{"compound": "K2CuMn2(SH)S3", "space_group": "Pmc2_1", "method": "r2SCAN meta-GGA", "largest altermagnetic splitting between spin-up and spin-down bands [eV]": 0.25, "average altermagnetic spin splitting [eV]": 0.056, "altermagnetic (AM) stabilisation energy ΔE = min(E_non-AM) − min(E_AM) [meV per magnetic atom]": 1.0}
{"compound": "SrFeO(BO3)", "space_group": "Pnma", "method": "r2SCAN+U", "largest altermagnetic splitting between spin-up and spin-down bands [eV]": 0.15, "average altermagnetic spin splitting [eV]": 0.026, "altermagnetic (AM) stabilisation energy ΔE = min(E_non-AM) − min(E_AM) [meV per magnetic atom]": 2.9}
{"compound": "TaMo2O6", "space_group": "Pna2_1", "method": "r2SCAN+U", "largest altermagnetic splitting between spin-up and spin-down bands [eV]": 0.08, "average altermagnetic spin splitting [eV]": 0.015, "altermagnetic (AM) stabilisation energy ΔE = min(E_non-AM) − min(E_AM) [meV per magnetic atom]": 0.3}